Calculated properties

formula  space group  case  functional  remark  result  observed
AcI<sub>3</sub>  P2<sub>1</sub>/m, No. 11  temperature: 300  PET-OMat, anharmonic (SCPH), at 300 K, on a structure that the potential relaxed and DFT didn't  -  SCPH vibrational entropy S<sub>vib</sub> at 300 K (MLIP) 218.8 J/(mol K)  -
Pt<sub>6</sub>Ti<sub>2</sub>B  Fm-3m, No. 225  -  PBEsol+DMFT  -  Sommerfeld coefficient 55.269 mJ/(mol K²)  -
SnRh<sub>4</sub>Mg<sub>2</sub>Y  R-3m, No. 166  -  r2SCAN  -  energy above the hull (EAH) 14 meV atom⁻¹; atomization energy per atom 4.77 eV per atom; DOS at E<sub>F</sub> 0.25 per eV per atom; bare electronic specific heat coefficient γ 4.72 mJ/(mol K²); ρ 8.43 g/cm3; DFT+SOC formation energy -0.698 eV per atom  -
SnAg<sub>2</sub>SrSe<sub>4</sub>  I222, No. 23  -  r²SCAN+rVV10  -  50 K vibrational entropy 76.8 J/(mol K); 100 K vibrational entropy 168.0 J/(mol K); 200 K vibrational entropy 288.0 J/(mol K); 298 K vibrational entropy 364.0 J/(mol K); 600 K vibrational entropy 500.8 J/(mol K); 1000 K vibrational entropy 602.4 J/(mol K)  -
Cr3Ga  Pm-3n  -  r2SCAN  -  atomization energy per atom 3.33 eV per atom; DOS at E<sub>F</sub> 0.41 per eV per atom; bare electronic specific heat coefficient γ 3.88 mJ/(mol K²); ρ 6.53 g/cm3  -
Ga<sub>3</sub>Ni<sub>13</sub>Ge<sub>6</sub>  P3<sub>1</sub>21, No. 152  -  r2SCAN  -  energy above the hull (EAH) 4 meV atom⁻¹; atomization energy per atom 4.50 eV per atom; DOS at E<sub>F</sub> 0.42 per eV per atom; bare electronic specific heat coefficient γ 21.6 mJ/(mol K²); ρ 8.87 g/cm3  density = 8.74 g/cm³ (X-ray density, X-ray diffraction)
BSi<sub>2</sub>As  I-42d, No. 122  -  PET-OMAD-S (machine-learned potential)  -  min. optical phonon freq. at Γ (imag. as negative) 142.9 cm⁻¹; α<sub>V</sub>/3 (300 K) 4.886 ppm/°C; overall Grueneisen parameter (T = 300 K) 0.800; heat capacity at constant pressure (300 K) 75.56 J/(mol K); third-law entropy at 298.15 K 75.00 J/(mol K)  -
Lu5Ir2  C2/c  -  r2SCAN  -  energy above the hull (EAH) 0.0 meV atom⁻¹; atomization energy per atom 5.88 eV per atom; DOS at E<sub>F</sub> 0.74 per eV per atom; bare electronic specific heat coefficient γ 12.25 mJ/(mol K²); ρ 12.38 g/cm3; DFT+SOC formation energy -0.749 eV per atom  -
Ga<sub>4</sub>Zn<sub>3</sub>AuY<sub>2</sub>  P-4m2, No. 115  -  r2SCAN  -  energy above the hull (EAH) 27 meV atom⁻¹; atomization energy per atom 3.28 eV per atom; DOS at E<sub>F</sub> 0.30 per eV per atom; bare electronic specific heat coefficient γ 7.0 mJ/(mol K²); ρ 7.72 g/cm3; DFT+SOC formation energy -0.545 eV per atom  -
GaAgCu<sub>2</sub>  Pmmn, No. 59  -  r2SCAN  -  energy above the hull (EAH) 85 meV atom⁻¹; atomization energy per atom 3.38 eV per atom; DOS at E<sub>F</sub> 0.30 per eV per atom; bare electronic specific heat coefficient γ 2.84 mJ/(mol K²); ρ 9.16 g/cm3  -
Be<sub>32</sub>Co<sub>4</sub>Fe<sub>11</sub>Hf  F-43m, No. 216  double counting: fixed, bands: r2scan, kelvin: 600  r²SCAN+DMFT at 600 K with a fixed double counting  -  smaller of the magnetic-ion shares of the valence and conduction band edge states in DMFT, taken as 0 when no gap exists or a wide band sets it 0.00 %; electronic heat capacity coefficient by DMFT 230 mJ/(mol K²)  -
AuNiHf<sub>4</sub>P<sub>2</sub>  Pm, No. 6  -  r2SCAN  -  energy above the hull (EAH) 87 meV atom⁻¹; atomization energy per atom 5.98 eV per atom; DOS at E<sub>F</sub> 0.55 per eV per atom; bare electronic specific heat coefficient γ 10.32 mJ/(mol K²); ρ 12.44 g/cm3; DFT+SOC formation energy -0.956 eV per atom  -
ScBiTeO<sub>6</sub>  P-31c, No. 163  -  r2SCAN  -  Cv (T = 50 K) 32.4 J/(mol K); Cv (T = 100 K) 72.0 J/(mol K); Cv (T = 200 K) 135.0 J/(mol K); Cv (T = 298 K) 171.0 J/(mol K); Cv (T = 600 K) 207.9 J/(mol K); Cv (T = 1000 K) 218.7 J/(mol K)  -
Pt<sub>2</sub>CoZr  P4/mmm, No. 123  -  r2SCAN  -  energy above the hull (EAH) 51 meV atom⁻¹; atomization energy per atom 6.26 eV per atom; DOS at E<sub>F</sub> 0.26 per eV per atom; bare electronic specific heat coefficient γ 2.44 mJ/(mol K²); ρ 14.62 g/cm3; DFT+SOC formation energy -0.800 eV per atom  -
VSe<sub>2</sub>  Cmce, No. 64  freestanding sheet, 2 layers  PBEsol+DMFT  -  Sommerfeld coefficient 16.764 mJ/(mol K²)  -
Co2HfSi2  I4/mmm  -  PBEsol+DMFT  -  Sommerfeld coefficient 7.370 mJ/(mol K²)  -
NbHf<sub>3</sub>CN<sub>3</sub>  Pmm2, No. 25  -  PBEsol+DMFT  -  Sommerfeld coefficient 5.712 mJ/(mol K²)  -
ordered Mg<sub>0.75</sub>Hg<sub>0.25</sub>Te  P-43m, No. 215  -  r²SCAN+rVV10, harmonic, at constant volume  -  harmonic phonon specific heat C<sub>ph</sub> at 298 K using the r2SCAN functional 47.4 J/(mol K)  -
NiSbSe<sub>4</sub>  C2/m, No. 12  at 0.5 GPa  PBEsol+DMFT  -  Sommerfeld coefficient 11.244 mJ/(mol K²)  -
Zr<sub>6</sub>N  P-31m, No. 162  -  r2SCAN  -  50 K vibrational entropy 18.2 J/(mol K); 100 K vibrational entropy 70.7 J/(mol K); 200 K vibrational entropy 158.2 J/(mol K); 298 K vibrational entropy 219.8 J/(mol K); 600 K vibrational entropy 336.0 J/(mol K); 1000 K vibrational entropy 423.5 J/(mol K)  -
CoMnB<sub>2</sub>  Pmc2<sub>1</sub>, No. 26  at 2 GPa  PBEsol+DMFT  -  Sommerfeld coefficient 16.512 mJ/(mol K²)  -
TbNpPo4  Imm2  -  r²SCAN+rVV10  4f levels left out  DOS at E<sub>F</sub> 0.37 per eV per atom; bare electronic specific heat coefficient γ 5.22 mJ/(mol K²); ρ 10.16 g/cm3; net magnetisation without the 4f contribution 3.67 μB per formula unit  -
PtRhNi  Cm, No. 8  -  r2SCAN  -  energy above the hull (EAH) 38 meV atom⁻¹; atomization energy per atom 5.31 eV per atom; DOS at E<sub>F</sub> 1.14 per eV per atom; bare electronic specific heat coefficient γ 8.04 mJ/(mol K²); ρ 14.68 g/cm3; DFT+SOC formation energy -0.050 eV per atom  -
Pd<sub>2</sub>HfMg  Fm-3m, No. 225  -  r2SCAN  -  energy above the hull (EAH) 1 meV atom⁻¹; atomization energy per atom 4.78 eV per atom; DOS at E<sub>F</sub> 0.53 per eV per atom; bare electronic specific heat coefficient γ 5.04 mJ/(mol K²); ρ 10.16 g/cm3; DFT+SOC formation energy -0.711 eV per atom  -
SrPdZn2In  Imm2  -  r2SCAN  -  energy above the hull (EAH) 88 meV atom⁻¹; atomization energy per atom 2.70 eV per atom; DOS at E<sub>F</sub> 0.52 per eV per atom; bare electronic specific heat coefficient γ 6.10 mJ/(mol K²); ρ 6.69 g/cm3  -
AgMg<sub>15</sub>  P-6m2, No. 187  -  r2SCAN  -  energy above the hull (EAH) 17 meV atom⁻¹; atomization energy per atom 1.80 eV per atom; DOS at E<sub>F</sub> 0.35 per eV per atom; bare electronic specific heat coefficient γ 13.1 mJ/(mol K²); ρ 2.24 g/cm3  -
CaFeRuP2  I-4m2  -  r2SCAN  -  energy above the hull (EAH) 52 meV atom⁻¹; atomization energy per atom 4.80 eV per atom; DOS at E<sub>F</sub> 0.31 per eV per atom; bare electronic specific heat coefficient γ 3.65 mJ/(mol K²); ρ 5.61 g/cm3  -
Au<sub>4</sub>BaSi<sub>2</sub>  Cmmm, No. 65  -  r2SCAN  -  energy above the hull (EAH) 83 meV atom⁻¹; atomization energy per atom 3.97 eV per atom; DOS at E<sub>F</sub> 0.38 per eV per atom; bare electronic specific heat coefficient γ 6.23 mJ/(mol K²); ρ 11.41 g/cm3; DFT+SOC formation energy -0.390 eV per atom  -
MgSr<sub>2</sub>As<sub>2</sub>  Cmc2<sub>1</sub>, No. 36  -  r²SCAN+rVV10  -  Cv (T = 50 K) 44.0 J/(mol K); Cv (T = 100 K) 86.5 J/(mol K); Cv (T = 200 K) 112.5 J/(mol K); Cv (T = 298 K) 119.0 J/(mol K); Cv (T = 600 K) 123.0 J/(mol K); Cv (T = 1000 K) 124.0 J/(mol K)  -
Co<sub>2</sub>ZrSr  P4/mmm, No. 123  -  PBEsol+DMFT  -  Sommerfeld coefficient 17.460 mJ/(mol K²)  -
Co3Cu  P4/mmm  (110) surface, 5.2 Å film  PBEsol+DMFT  -  Sommerfeld coefficient 100.72 mJ/(mol K²)  -
CuGe<sub>2</sub>P<sub>3</sub>  Imm2, No. 44  -  r2SCAN  -  energy above the hull (EAH) 5 meV atom⁻¹; atomization energy per atom 3.77 eV per atom; DOS at E<sub>F</sub> 0.03 per eV per atom; bare electronic specific heat coefficient γ 0.48 mJ/(mol K²); ρ 4.37 g/cm3  CuGe2P3 (phase not stated): density = 4.318 g/cm³